| crystal | symmetry | functional | result |
|---|---|---|---|
| tetragonal AuNiCa2N | P4/mmm | HSE06 | cell volume 90.69 Å³; number of atoms in the cell 5; volume per atom 18.14 Å³ |
| cubic Cu3P | I-43d | r²SCAN | cell volume (Z = 16) 814.1 Å³ |
| tetragonal YLa4As5 | I4/m | r2SCAN+rVV10 | cell volume 569.2 Å³; number of formula units Z 2 |
| tetragonal Cu2Fe | I4/mmm | r²SCAN | cell volume 70.02 Å³; number of formula units Z 2 |
| Sr3Zr2Nb2O12 | R-3m | PBEsol | cell volume (hexagonal axes) 791.0 Å³; number of formula units Z 3 |
| tetragonal Ni4Pt4Mg | I4/mmm | vdW-DF2 | cell volume 267.6 Å³; number of formula units Z 2; volume per atom 14.87 Å³ |
| tetragonal PbH2GeO4 | I-42d | r²SCAN | cell volume 372.9 Å³; number of formula units Z 4 |
| tetragonal Au2Mn | I4/mmm | MACE-MPA-0 (machine-learned potential) | cell volume (6 atoms) 103.5 Å³ |
| tetragonal TaTiRuO6 | P4_2nm | r²SCAN | cell volume (Z = 2) 198.7 Å³; volume per atom 11.04 Å³ |
| monoclinic MnKF4 | P2_1/c | PBEsol | cell volume (Z = 2) 174.4 Å³; volume per atom 14.53 Å³ |
| double perovskite NbAlCa2O6 | - | B3LYP | cell volume (Z = 2) 225.2 Å³; volume per atom 11.26 Å³ |
| AlB2-type YB2 | - | PET-OMAD-S (machine-learned potential) | cell volume (3 atoms) 35.49 Å³; volume per atom 11.83 Å³ |
| monoclinic CuTl3Br9 | Cc | r2SCAN+U+rVV10 | cell volume 1698 Å³; number of atoms in the cell 52 |
| trigonal MgCa2O3 | P-3m1 | PBEsol | cell volume 72.77 Å³; number of formula units Z 1; volume per atom 12.13 Å³ |
| rhombohedral TiKSe2 | R-3m | PBEsol | cell volume (hexagonal axes) 275.5 Å³; number of atoms in the cell 12 |
| rhombohedral CsSbB6O12 | R3 | r2SCAN+rVV10 | cell volume (hexagonal axes) 811.2 Å³; number of formula units Z 3 |